compound	symmetry	functional	result
SrThAs2	Fd-3m	r²SCAN+rVV10	formation energy -1.61 eV/atom
CsKSn2O3	R-3m	r²SCAN+rVV10 shifted to the HSE06 gap	calculated onset above band gap 0.02 eV; onset of direct absorption at 10 per μm 3.15 eV; direct absorption at 589 nm 4.4 per μm; efficiency of an ideal solar cell 0.5 μm thick by direct absorption 27.1 %